PBEsol, with the gap widened to HSE06's predicts that Cd₃In₂S₆ (Cm, no. 8) (carriers: holes) has an optical dielectric constant ε∞ with the gap opened to match HSE06 of 5.3 and an ε_static (Eg widened to the HSE06 value) of 8.9. PBEsol, with the gap widened to HSE06's gives AgMg₂InTe₄ (I4̄2m, no. 121) an optical dielectric constant ε∞ with the gap opened to match HSE06 of 6.8 and an ε_static (Eg widened to the HSE06 value) of 9.2.